DFT results

We ran r2SCAN meta-GGA on AlGa12Zn6 (No. 148) and found that its ε2 at 3 eV excluding the intraband (Drude) term is 11 and its ε2 at 5 eV excluding the intraband (Drude) term is 2.6.
When AlIrV2 (No. 216) is calculated with r2SCAN meta-GGA, the ε2 at 3 eV excluding the intraband (Drude) term is 24 and the ε2 at 5 eV excluding the intraband (Drude) term is 9.9.
When Pd6AgSb (P4/mmm) is calculated with r2SCAN meta-GGA, the ε2 at 3 eV excluding the intraband (Drude) term is 11 and the ε2 at 5 eV excluding the intraband (Drude) term is 5.3.
We ran r2SCAN meta-GGA on Ba2CuPd3Sb4 (No. 115) and found that its ε2 at 0.5 eV excluding the intraband (Drude) term is 53, its ε2 at 0.75 eV excluding the intraband (Drude) term is 33, its ε2 at 1 eV excluding the intraband (Drude) term is 24, its ε2 at 1.25 eV excluding the intraband (Drude) term is 17, its ε2 at 1.5 eV excluding the intraband (Drude) term is 10 and its ε2 at 2 eV excluding the intraband (Drude) term is 6.5.
We ran r2SCAN meta-GGA on Ba2IrPdAl4 (Amm2) and found that its ε2 at 3 eV excluding the intraband (Drude) term is 7.7 and its ε2 at 5 eV excluding the intraband (Drude) term is 5.4.
We ran r2SCAN meta-GGA on Ni2Sc2Sn (No. 127) and found that its ε2 at 3 eV excluding the intraband (Drude) term is 14 and its ε2 at 5 eV excluding the intraband (Drude) term is 7.4.
When GeScTb (No. 139) is calculated with r2SCAN meta-GGA, the ε2 at 0.5 eV excluding the intraband (Drude) term is 23, the ε2 at 0.75 eV excluding the intraband (Drude) term is 16, the ε2 at 1 eV excluding the intraband (Drude) term is 13, the ε2 at 1.25 eV excluding the intraband (Drude) term is 13, the ε2 at 1.5 eV excluding the intraband (Drude) term is 16 and the ε2 at 2 eV excluding the intraband (Drude) term is 22.
When GaNb6Pt (No. 139) is calculated with r2SCAN meta-GGA, the ε2 at 3 eV excluding the intraband (Drude) term is 19 and the ε2 at 5 eV excluding the intraband (Drude) term is 14.
When ScZrCo2 (P4/mmm) is calculated with r2SCAN meta-GGA, the ε2 at 3 eV excluding the intraband (Drude) term is 19 and the ε2 at 5 eV excluding the intraband (Drude) term is 11.
When AlAuC2Mn4 (No. 187) is calculated with r2SCAN meta-GGA, the ε2 at 3 eV excluding the intraband (Drude) term is 14 and the ε2 at 5 eV excluding the intraband (Drude) term is 11.
When B2GaNi5Sc2 (No. 127) is calculated with r2SCAN meta-GGA, the ε2 at 0.5 eV excluding the intraband (Drude) term is 84, the ε2 at 0.75 eV excluding the intraband (Drude) term is 36, the ε2 at 1 eV excluding the intraband (Drude) term is 23, the ε2 at 1.25 eV excluding the intraband (Drude) term is 15, the ε2 at 1.5 eV excluding the intraband (Drude) term is 16 and the ε2 at 2 eV excluding the intraband (Drude) term is 13.
When Ga4NiRu2Y (No. 166) is calculated with r2SCAN meta-GGA, the ε2 at 0.5 eV excluding the intraband (Drude) term is 57, the ε2 at 0.75 eV excluding the intraband (Drude) term is 36, the ε2 at 1 eV excluding the intraband (Drude) term is 29, the ε2 at 1.25 eV excluding the intraband (Drude) term is 28, the ε2 at 1.5 eV excluding the intraband (Drude) term is 24 and the ε2 at 2 eV excluding the intraband (Drude) term is 18.
When NiTe2Zr6 (No. 189) is calculated with r2SCAN meta-GGA, the ε2 at 3 eV excluding the intraband (Drude) term is 16 and the ε2 at 5 eV excluding the intraband (Drude) term is 9.4.
We ran r2SCAN+rVV10 on ordered MoTe0.5Se1.5 (No. 6) and found that its ε2 at 0.5 eV excluding the intraband (Drude) term is 14, its ε2 at 0.75 eV excluding the intraband (Drude) term is 16, its ε2 at 1 eV excluding the intraband (Drude) term is 14, its ε2 at 1.25 eV excluding the intraband (Drude) term is 11, its ε2 at 1.5 eV excluding the intraband (Drude) term is 11 and its ε2 at 2 eV excluding the intraband (Drude) term is 7.6.
When La6ScSe8 (No. 225) is calculated with r2SCAN+rVV10, the ε2 at 0.5 eV excluding the intraband (Drude) term is 13, the ε2 at 0.75 eV excluding the intraband (Drude) term is 9.5, the ε2 at 1 eV excluding the intraband (Drude) term is 3.7, the ε2 at 1.25 eV excluding the intraband (Drude) term is 1.3, the ε2 at 1.5 eV excluding the intraband (Drude) term is 1.3 and the ε2 at 2 eV excluding the intraband (Drude) term is 2.2.
When La8In (C2/m) is calculated with r2SCAN meta-GGA, the ε2 at 0.5 eV excluding the intraband (Drude) term is 111, the ε2 at 0.75 eV excluding the intraband (Drude) term is 69, the ε2 at 1 eV excluding the intraband (Drude) term is 55, the ε2 at 1.25 eV excluding the intraband (Drude) term is 43, the ε2 at 1.5 eV excluding the intraband (Drude) term is 35 and the ε2 at 2 eV excluding the intraband (Drude) term is 24.